First-principles data

NiSiO3 (C2/c) (temperature: 600 K) was studied in r2SCAN+U, where its frequency at which the normalised accumulated lattice thermal conductivity reaches 50% equals 89 cm-1 and its frequency at which the normalised accumulated lattice thermal conductivity reaches 90% equals 421 cm-1. Within r2SCAN+U, aeschynite-type WCrYO6 (temperature: 600 K) is found to have a frequency at which the normalised accumulated lattice thermal conductivity reaches 50% of 67 cm-1 and a frequency at which the normalised accumulated lattice thermal conductivity reaches 90% of 160 cm-1. ThCrS3 (Pnma) (temperature: 300 K) was studied in DFT (r2SCAN), where its frequency at which the normalised accumulated lattice thermal conductivity reaches 50% equals 36 cm-1 and its frequency at which the normalised accumulated lattice thermal conductivity reaches 90% equals 211 cm-1. CrPdF6 (P-1) (temperature: 300 K) was studied in r2SCAN+U, where its frequency at which the normalised accumulated lattice thermal conductivity reaches 50% equals 73 cm-1 and its frequency at which the normalised accumulated lattice thermal conductivity reaches 90% equals 171 cm-1. LiBeN (P21/c) (at 300 K) was studied in DFT (r2SCAN), where its frequency at which the normalised accumulated lattice thermal conductivity reaches 50% equals 150 cm-1 and its frequency at which the normalised accumulated lattice thermal conductivity reaches 90% equals 405 cm-1. Within r2SCAN+rVV10, Cu2ZnSnTe2Se2 (C2) (at 300 K) is found to have a frequency at which the normalised accumulated lattice thermal conductivity reaches 50% of 32 cm-1 and a frequency at which the normalised accumulated lattice thermal conductivity reaches 90% of 72 cm-1. Within r2SCAN+U, ULaO2Cl2 (P4mm) (temperature: 300 K) is found to have a frequency at which the normalised accumulated lattice thermal conductivity reaches 50% of 66 cm-1 and a frequency at which the normalised accumulated lattice thermal conductivity reaches 90% of 348 cm-1. Within r2SCAN+U, denningite-type MnCuTe4O10 (temperature: 300 K) is found to have a frequency at which the normalised accumulated lattice thermal conductivity reaches 50% of 39 cm-1 and a frequency at which the normalised accumulated lattice thermal conductivity reaches 90% of 176 cm-1.